First-principles data

Compound & Symmetry & Method & Remark & Highest phonon wavenumber at q = 0 (without LO–TO splitting) [cm^-1] \\
\hline
MoP3S2 & P-3m1 & r2SCAN+rVV10 & without LO-TO splitting & 559 \\